Simulation summary

| crystal | space group | theory | result |
|---|---|---|---|
| graphite (C) | P63/mmc | GFN1-xTB (tight binding) | cell volume V 34.18 Å³; number of atoms in the cell 4 |
| CaLa2Pt2 | Pmmn, #59 | r2SCAN+rVV10 | cell volume V 285.8 Å³; number of atoms in the cell 10 |
| ordered In0.2Ga0.2Al0.6As | R3m, #160 | r2SCAN | unit cell volume (hexagonal axes, 30 atoms) 717.7 Å³ |
| NiCo3Si4 | R3, #146 | GFN1-xTB (tight binding) | conventional cell volume (hexagonal axes) 280.5 Å³; number of formula units Z 3 |
| BeCd2Zn2Te5 | Imm2 | PBEsol | unit cell volume 580.1 Å³; number of atoms in the cell 20 |
| CuZrF6 (copper(II) hexafluorozirconate) | C2/m, #12 | PBEsol | unit cell volume 256.1 Å³; number of formula units Z 2; volume per atom 16.01 Å³ |
| WSSe | R3m | PBE+D3(BJ) | unit cell volume (hexagonal axes, 9 atoms) 166.6 Å³ |
| gamma-aluminum hydride | - | PBE | unit-cell volume (Z = 6) 235.6 Å³; volume per atom 9.817 Å³ |
| InAlB2P4 | R3m | PET-MAD-S 1.6 (machine-learned potential) | unit cell volume (hexagonal axes) 407.0 Å³; number of formula units Z 3; volume per atom 16.96 Å³ |
| Al3BO6 | P2_1, #4 | r2SCAN | unit-cell volume (20 atoms) 164.8 Å³ |
| AgBi2F8 | C2/m, #12 | r2SCAN | cell volume (Z = 2) 295.2 Å³; volume per atom 13.42 Å³ |
| BaAu2 | P6/mmm | r2SCAN | unit cell volume 85.00 Å³; number of atoms in the cell 3; volume per atom 28.33 Å³ |